- NaFeP₂O₈ (P-1, #2): r2SCAN+U shifted to the HSE06 gap principal refractive index at 589 nm (axis inclined 20° to c) 1.68, refractive index at 589 nm for light polarized at 21° to b 1.73, refractive index n at 39° from [100] (λ = 589 nm) 1.81
- Ga2Al2BAs5 (R3m), neutral Ga vacancy (site 2 of 2), 40-atom cell, from the pure elements: optPBE-vdW (remark: doubtful: it includes the strain energy of another functional's geometry) E_f 2.24 eV
- As₉F (R3, #146): r2SCAN+rVV10 crystallographic density D_x 3.71 g/cm3, ΔE vs. competing phases 77 meV atom⁻¹, atomisation energy per atom 3.07 eV per atom
- P42/nmc ZrO2(100) on Pmc21 AlGaN2(100) [wurtzite (11-20)]: r2SCAN+rVV10 work of separation 2.02 J/m², minimum distance across the interface d_min 1.78 Å, interface dipole -1.72 eV
- ScCo₃Ru₃P₄ (P-6m2, #187): r2SCAN meta-GGA P 3p orbital occupancy per atom 3.6, normalized first moment of the occupied P 3p projected density of states about E_F -5.41 eV
- LaInCdTeSe₂ (Pm, #6): r2SCAN meta-GGA hole effective mass (harmonic mean over directions) 0.654 m₀
- P6₃/m silicon nitride (11-20) covered by P6₃mc aluminum nitride (10-10): r2SCAN+rVV10 work of separation 1.93 J/m², minimum distance across the interface d_min 1.54 Å, interface dipole -2.75 eV
- Ag₂ZnSiSSe₃ (Cm, #8), (001) plane strained biaxially by +1.2%: r2SCAN meta-GGA unit cell dimension a 10.96 Å, cell length b 8.339 Å, lattice constant c 8.256 Å, crystallographic density D_x 5.088 g/cm3, mean nearest-neighbour (NN) spacing 2.337 Å, minimum first-shell distance around Se 2.243 Å
- NbWO₅ (P-1, #2), spin-unpolarized: r2SCAN meta-GGA ΔE_f -2.50 eV per atom
- Zn₆GaAl (Cmmm, #65), ordered, space group Cmmm: TASK mean density of states in a window of roughly ±0.4 eV centred on E_F 0.255 states/eV per atom
- Ag₂CuAsS₄ (I-42m, #121): HSE06 hybrid DFT calculated band-gap energy 1.29 eV
- LaZn2PN4 (I-42m): r2SCAN meta-GGA (remark: without LO-TO splitting) top zone-centre optical mode 865 cm^-1
- C₁₆H₄AgCl₄N₈ (I4₁/a, #88): r2SCAN+rVV10 H 1s orbital occupancy per atom 0.6, normalized first moment of the occupied H 1s projected density of states about E_F -6.67 eV, Cl 3p orbital occupancy per atom 5.0, normalized first moment of the occupied Cl 3p projected density of states about E_F -3.83 eV
- CuZnIn (F-43m, #216): SG4 lowest zone-center optical phonon frequency (negative if imaginary) 135.3 cm^-1
- Ba₃Ti₄O₉ (R-3m, #166), neutral Ti vacancy (site 2 of 2), 32-atom simulation cell, with respect to the elemental phases: r2SCAN meta-GGA E_f 1.72 eV
- PbCN2 (Pnma): r2SCAN+rVV10 incompressibility 42 GPa
- ScZrB₄ (Immm, #71): r2SCAN meta-GGA ΔE_f -0.99 eV per atom
- Ca2CuAu3Sn4 (P-4m2): r2SCAN meta-GGA interband contribution to ε_2 at 3 eV 15, interband contribution to ε_2 at 5 eV 5.8
- ScNi₃P₂ (C2/m, #12): r2SCAN meta-GGA elastic tensor component C46 0.8 GPa
- Mn₂VAl (P4/mmm, #123): r2SCAN meta-GGA average interband ε₂ between 800 and 2500 nm 24
- Na7CN2 (R-3m): r2SCAN meta-GGA plasma energy along the a direction 5.00 eV, intraband plasma frequency for b-axis polarisation 5.00 eV, intraband plasma frequency for c-axis polarisation 0.08 eV, intermediate plasma frequency ω_p normalized to the smallest ω_p 16.7
- TiNb₃Ga₂ (Cmmm, #65): r2SCAN meta-GGA ΔE_f -0.31 eV per atom
- TiVSnS₆ (R3, #146), two-dimensional structure, N = 2 layers: rev-vdW-DF2 (remark: doubtful: the cells may differ in a second way, such as a distortion that only some of them made, so their differences needn't come from the stated change) electron work function 5.99 eV
- K₂NaTcO₄ (I-4, #82): r2SCAN meta-GGA ΔE_f -1.72 eV per atom
- interface between CdNb and zirconia: r2SCAN meta-GGA (remark: a learned potential made the glass) Φ_m,vac (separated metal slab) 3.830 eV, unrelaxed W_sep 0.919 J/m²
- β-gold monoselenide (C2/m, #12), electrons as charge carriers: HSE06 with spin–orbit coupling thermopower S with 1e+18 carriers/cm³ at 900 K -66 uV/K, thermopower S with 1e+19 carriers/cm³ at 900 K -93 uV/K, thermopower S with 1e+20 carriers/cm³ at 900 K -155 uV/K
- Li₂AlO(BO₃) (P2₁/c, #14): r2SCAN meta-GGA E_above_hull 13 meV atom⁻¹, atomisation energy per atom 5.79 eV per atom, crystallographic density D_x 2.37 g/cm3
- MgAg₂Sb (P4/mmm, #123): r2SCAN meta-GGA shear modulus 22.6 GPa, tensile modulus 61.4 GPa, Poisson's coefficient ν 0.36, crystallographic density D_x 7.55 g/cm3, bulk modulus (K) 73.4 GPa, Ranganathan–Ostoja-Starzewski anisotropy index 0.58
- Ca₂Au₇Ga₂ (C2/m, #12): r2SCAN meta-GGA unscreened free-carrier plasma energy ħω_p 5.24 eV, lowest principal unscreened plasma frequency 3.77 eV, position of the lowest plasmon resonance 10.17 eV, plasmonic quality factor −ε_1/ε_2 at 633 nm 1.0, solar energy absorption of an opaque layer 29 %, visible light transmission (VLT) through a 10 nm film 37 %
- BaTi₄O₉ (barium tetratitanate) (Pmmn, #59), interstitial O: HSE06 hybrid DFT (remark: further charges may be stable) charge-state transition level (0/2−) referenced to the VBM 2.45 eV, charge-state transition level (0/2−) under the CBM 2.01 eV
- MgMn3Rh3P4 (P-6m2): r2SCAN meta-GGA asymmetry parameter η of the Rh EFG tensor 0.28
- TiTa₅Nb₂ (I4/mmm, #139): r2SCAN meta-GGA mean density of states in a window of roughly ±0.4 eV centred on E_F 1.352 states/eV per atom